## hexagonal ScAgSn (P6_3mc)
r2SCAN results
formation energy relative to the convex hull: 0.0 meV atom⁻¹
cohesive energy: 3.89 eV per atom
DOS(EF): 0.17 per eV per atom
bare Sommerfeld coefficient: 1.17 mJ/(mol K²)
ρ: 6.99 g/cm³
ΔEf with SOC: -0.501 eV per atom

## tetragonal CdCo2P2 (I4/mmm)
PBEsol+DMFT results
Sommerfeld parameter γ: 12.580 mJ/(mol K²)

## rhombohedral Ba2La2CoTe2O12 (R-3)
r2SCAN+U results
phonon contribution to the entropy (T = 50 K): 38 J/(mol K)
phonon contribution to the entropy (T = 100 K): 125 J/(mol K)
phonon contribution to the entropy (T = 200 K): 296 J/(mol K)
phonon contribution to the entropy (T = 298 K): 433 J/(mol K)
phonon contribution to the entropy (T = 600 K): 724 J/(mol K)
phonon contribution to the entropy (T = 1000 K): 956 J/(mol K)

## monoclinic Li6Gd(BO3)3 (P2_1/c)
r2SCAN results
Cv (T = 50 K): 32 J/(mol K)
Cv (T = 100 K): 110 J/(mol K)
Cv (T = 200 K): 236 J/(mol K)
Cv (T = 298 K): 310 J/(mol K)
Cv (T = 600 K): 408 J/(mol K)
Cv (T = 1000 K): 446 J/(mol K)

## trigonal Ba2Ni3 (P-3m1)
r2SCAN+rVV10 results
cohesive energy: 3.84 eV per atom
DOS(EF): 0.75 per eV per atom
bare Sommerfeld coefficient: 8.85 mJ/(mol K²)
ρ: 5.50 g/cm³

## monoclinic Rb2KEuI6 (C2/m)
r2SCAN+rVV10 results
formation energy relative to the convex hull: 56 meV atom⁻¹
cohesive energy: 2.93 eV per atom
DOS(EF): 0.33 per eV per atom
bare Sommerfeld coefficient: 7.8 mJ/(mol K²)
ρ: 3.94 g/cm³
ΔEf with SOC: -1.554 eV per atom

## non-crystalline As0.27Te0.73
r2SCAN+rVV10 results
remark: a learned potential made the glass
vibrational entropy at 300 K: 5.89 k_B per atom
ZPE: 18.9 meV atom⁻¹

## tetragonal YFeSn (P4/nmm), on the lattice of YFeGe
PBEsol+DMFT results
Sommerfeld parameter γ: 13.413 mJ/(mol K²)

## monoclinic Hg3PaCl6 (C2/m)
r2SCAN+rVV10 results
formation energy relative to the convex hull: 0.0 meV atom⁻¹
cohesive energy: 3.14 eV per atom
DOS(EF): 0.07 per eV per atom
bare Sommerfeld coefficient: 1.7 mJ/(mol K²)
ρ: 5.45 g/cm³
ΔEf with SOC: -1.445 eV per atom

## tetragonal SrPdAuAs2 (P4/nmm)
r2SCAN results
formation energy relative to the convex hull: 62 meV atom⁻¹
cohesive energy: 3.73 eV per atom
DOS(EF): 0.26 per eV per atom
bare Sommerfeld coefficient: 3.05 mJ/(mol K²)
ρ: 8.58 g/cm³
ΔEf with SOC: -0.718 eV per atom

## tetragonal LaPdPtSi (P4/nmm)
r2SCAN results
formation energy relative to the convex hull: 105 meV atom⁻¹
cohesive energy: 5.60 eV per atom
DOS(EF): 0.48 per eV per atom
bare Sommerfeld coefficient: 4.48 mJ/(mol K²)
ρ: 9.48 g/cm³
ΔEf with SOC: -0.974 eV per atom

## monoclinic Ag2SiS3 (P2_1/c)
r2SCAN results
phonon contribution to the entropy (T = 50 K): 43.8 J/(mol K)
phonon contribution to the entropy (T = 100 K): 91.8 J/(mol K)
phonon contribution to the entropy (T = 200 K): 163.2 J/(mol K)
phonon contribution to the entropy (T = 298 K): 213.6 J/(mol K)
phonon contribution to the entropy (T = 600 K): 311.4 J/(mol K)
phonon contribution to the entropy (T = 1000 K): 385.8 J/(mol K)

## trigonal Ba6RhPdIn (P312)
r2SCAN results
formation energy relative to the convex hull: 58 meV atom⁻¹
cohesive energy: 3.01 eV per atom
DOS(EF): 0.46 per eV per atom
bare Sommerfeld coefficient: 9.72 mJ/(mol K²)
ρ: 4.38 g/cm³

## NiLi3 (P4/mmm)
PBEsol+DMFT results
Sommerfeld parameter γ: 8.444 mJ/(mol K²)

## LaRu4P3 (P4/mmm)
r2SCAN results
formation energy relative to the convex hull: 39 meV atom⁻¹
cohesive energy: 5.78 eV per atom
DOS(EF): 0.59 per eV per atom
bare Sommerfeld coefficient: 11.04 mJ/(mol K²)
ρ: 8.17 g/cm³

## hexagonal TiV4S8 (P6_3/mmc)
r2SCAN results
formation energy relative to the convex hull: 76 meV atom⁻¹
cohesive energy: 4.84 eV per atom
DOS(EF): 0.26 per eV per atom
bare Sommerfeld coefficient: 8.1 mJ/(mol K²)
ρ: 3.90 g/cm³

## orthorhombic Ca3MgPd2Ag (Cmcm)
r2SCAN, quasi-harmonic to first order, at constant pressure, with the electrons' part, if any results
constant-pressure heat capacity Cp at 300 K computed with the r2SCAN functional: 173.6 J/(mol K)

## GaGeS (R-3m)
r2SCAN+rVV10 results
phonon contribution to the entropy (T = 50 K): 10.5 J/(mol K)
phonon contribution to the entropy (T = 100 K): 30.0 J/(mol K)
phonon contribution to the entropy (T = 200 K): 65.4 J/(mol K)
phonon contribution to the entropy (T = 298 K): 91.2 J/(mol K)
phonon contribution to the entropy (T = 600 K): 141.0 J/(mol K)
phonon contribution to the entropy (T = 1000 K): 178.5 J/(mol K)

## orthorhombic Zr3AlO (Cmcm)
r2SCAN results
formation energy relative to the convex hull: 3 meV atom⁻¹
cohesive energy: 6.12 eV per atom
DOS(EF): 0.48 per eV per atom
bare Sommerfeld coefficient: 5.70 mJ/(mol K²)
ρ: 6.10 g/cm³

## tetragonal ScIr4ZnGa2 (P4/mmm)
r2SCAN results
formation energy relative to the convex hull: 0.0 meV atom⁻¹
cohesive energy: 5.61 eV per atom
DOS(EF): 0.16 per eV per atom
bare Sommerfeld coefficient: 3.04 mJ/(mol K²)
ρ: 14.8 g/cm³
ΔEf with SOC: -0.624 eV per atom

## TiPd2 (I4/mmm)
PBEsol+DMFT results
Sommerfeld parameter γ: 5.160 mJ/(mol K²)

## tetragonal Ir3Co4 (I4/mmm)
PBEsol+DMFT results
Sommerfeld parameter γ: 97.37 mJ/(mol K²)

## PdGa5
r2SCAN results
reaction volume change ΔV/V0 (elements → compound): -7.45 %
heat of formation: -128.46 kJ/mol
energy above the convex hull of competing phases: 7.02 kJ/mol
elastic modulus: 113.600 GPa
modulus of hydrostatic compression: 86.3 GPa
modulus of elasticity in shear: 44.4 GPa

## tetragonal Rh5AuGa4 (P4/mmm)
r2SCAN results
formation energy relative to the convex hull: 0.0 meV atom⁻¹
cohesive energy: 4.79 eV per atom
DOS(EF): 0.29 per eV per atom
bare Sommerfeld coefficient: 6.9 mJ/(mol K²)
ρ: 11.76 g/cm³
ΔEf with SOC: -0.590 eV per atom